DFT results

Sc₃ZrN₄ in Cmmm, #65, wavelength: 633, thickness: 10 by r²SCAN => a* (CIE 1976 L*a*b*) -7, color coordinate b* -29, C* (CIE L*C*h) 30, solar-weighted absorptance of a planar surface 48 %, T_vis (daylight, 10 nm thick film) 93 %, hyperbolic bandwidth 0.00 eV
Zr₂TiS₃Br₃ in Pmmn, #59, wavelength: 633, thickness: 10 by r2SCAN+rVV10 => a* (CIE 1976 L*a*b*) 3, color coordinate b* -11, C* (CIE L*C*h) 12, solar-weighted absorptance of a planar surface 63 %, T_vis (daylight, 10 nm thick film) 76 %, hyperbolic bandwidth 1.63 eV